DFT results

Fe7O17Sr4V2 (C2) was studied in r²SCAN (remark: another spin order may be lower), where its net magnetic moment equals 8.01 μB/formula unit.

SnVZr (I4/mmm) was studied in r²SCAN, where its net moment equals 0.00 μB per formula unit.

Within r²SCAN, Ca2N2O2W (Imma) is found to have a net magnetic moment of 0.00 μB per formula unit.

holmium orthoferrite (HoFeO3) (Pnma) was studied in PBE0 (remark: in its own antiferromagnetic order; 4f moments left out), where its magnetic moment equals 0.00 μB/formula unit.